Simulation summary

## BaCaSnBi (Pmmm)
rev-vdW-DF2 results
unit cell volume: 139.6 Å³
number of atoms in the cell: 4

## V₂MoO₇ (P4mm)
r2SCAN+U+rVV10 results
cell volume: 126.7 Å³
number of atoms in the cell: 10

## MoFe₄ (P-1)
EAM (force field) results
unit cell volume: 62.06 Å³
number of formula units Z: 1
volume per atom: 12.41 Å³

## beta-quartz germanium dioxide
DFT (PBEsol) results
unit cell volume: 147.8 Å³
number of atoms in the cell: 9

## Mo2CSi (R-3m)
DFT (PBEsol) results
unit-cell volume (hexagonal axes): 151.7 Å³
number of formula units Z: 3

## Co₂Cu₂Ni (P1)
DFT (r2SCAN) results
volume of the unit cell (Z = 1): 55.41 Å³

## CsCl-type NbRu
revPBE results
cell volume (Z = 1): 32.49 Å³

## ordered Hf₀.₅Zr₀.₅ (P-6m2)
DFT (PBE) results
cell volume (2 atoms): 45.85 Å³
volume per atom: 22.92 Å³